Computed values

| Compound | Space group | Method | Unit-cell volume [Å³] | Number of formula units Z |
|---|---|---|---|---|
| Zn4SSePo2 | I-42m | GGA-PBEsol | 408.3 | 2 |